First-principles data

We ran r2SCAN+rVV10 on rhombohedral GdBiS$_{3}$ (space group No. 161) (remark: the magnetic order is undecided) and found that its magnetic moment is 0.00 μB/formula unit.